At the r2SCAN+U level, the (100) face of ErV₃O₉ in No. 15 (on: cation) shows a H₂O adsorption energy (ΔE_ads) at a cationic metal or metalloid center of -1.04 eV.